Crystal	Space group	Case	Method	Result
sodium strontium uranium sulfide (Na₂Sr₂US₆)	C2/m, monoclinic	-	r2SCAN+rVV10 shifted to the HSE06 gap	theoretical E_onset − Eg 0.41 eV; energy at which direct absorption first reaches 10 per micrometre 2.84 eV; optical absorption coefficient for vertical transitions at a wavelength of 589 nm 0.00 per μm; ideal solar cell efficiency for a 0.5 μm thick absorber with direct absorption only 8.8 %
GeSe₂	Fdd2, orthorhombic	electrons in the conduction band	r2SCAN with spin–orbit coupling	Seebeck coefficient at 600 K and a carrier concentration of 1e+18 cm⁻³ -654 uV/K; Seebeck coefficient at 600 K and a carrier concentration of 1e+19 cm⁻³ -455 uV/K; Seebeck coefficient at 600 K and a carrier concentration of 1e+20 cm⁻³ -256 uV/K; Seebeck coefficient at 600 K and a carrier concentration of 1e+21 cm⁻³ -71 uV/K
Sc-Mg-Zn-Ga compound Sc₄MgZnGa₂	R3̄m, rhombohedral	-	DFT-r2SCAN	average Bader volume of Sc 13.1 Å³; average Bader volume of Mg 8.8 Å³; average Bader volume of Zn 24.8 Å³; average Bader volume of Ga 34.2 Å³
Ca-Ir-Sn compound CaIr₂Sn₇	I4/mmm, tetragonal	-	PET-OMat-S (machine-learned potential)	bulk modulus B 79 GPa
KAsSeTe	R3m, rhombohedral	-	vdW-DF3-opt2	theoretical smallest valence-to-conduction band gap at the same k-point 1.188 eV
PaBC	Cmcm, orthorhombic	-	DFT-r2SCAN	density 11.02 g cm⁻³; formation energy with respect to competing phases -60 meV atom⁻¹; energy of cohesion 7.44 eV atom⁻¹; N(EF) 0.38 per eV per atom
Cu₂CdGeTe₂S₂	C2, monoclinic	-	DFT-r2SCAN	largest squared electromechanical coupling factor for thickness-shear vibration 0.2 %; thin-film piezo coefficient e31f (max.) 0.12 C m⁻²; max. energy harvesting FoM 0.1 GPa
platinum vanadium telluride (PtVTe₄)	C2/m, monoclinic	-	r2SCAN+rVV10	dNN(Pt–Te) 2.68 Å; dNN(V–Te) 2.74 Å
Ta-Au compound Ta₂Au₃	P4/nmm, tetragonal	-	DFT-PBEsol	lowest q = 0 optical phonon frequency ν_opt (minus sign if imaginary) 51.27 cm⁻¹
Sc4PdCu2Zn	R-3m	-	DFT-r2SCAN	mean atomic volume 17.6 Å3/atom
C₆H₁₀ClNPbS₂	P1̄, triclinic	-	PET-OMAD-S+D3(BJ) (machine-learned potential)	heat of formation -0.24 eV atom⁻¹
orthorhombic ScGe (111) deposited on cubic ScPtSb (110)	-	-	r2SCAN+rVV10	minimum distance across the interface d_min 2.60 Å; interface dipole (ID) 0.196 eV
magnesium indium gallium oxide (Mg₂In₃GaO₈)	R3̄m, rhombohedral	under biaxial strain of -3.6% in the (112̄0) plane	DFT-r2SCAN	energy difference ΔE with respect to the unstrained lattice 27.12 meV atom⁻¹; mean in-plane stress σ∥ (positive = tensile) -9.922 GPa
yttrium antimonide (Y₂Sb)	P4/nmm, tetragonal	(100) face, slab thickness = 6.6 Å	HISS+SOC	WF 3.10 eV
Zr-Ru-Au compound Zr₅Ru₄Au	P4/mmm, tetragonal	-	DFT-r2SCAN	zirconium 4d density of states at the Fermi energy per eV per zirconium atom 0.48; ruthenium 4d density of states at the Fermi energy per eV per ruthenium atom 0.22; gold 5d density of states at the Fermi energy per eV per gold atom 0.11
calcium manganese tungsten oxide (Ca₂MnWO₆)	R3, rhombohedral	temp. 600 K	r2SCAN+U	50% thermal conductivity accumulation frequency at 100 nm grain size 65 cm⁻¹; 90% thermal conductivity accumulation frequency at 100 nm grain size 208 cm⁻¹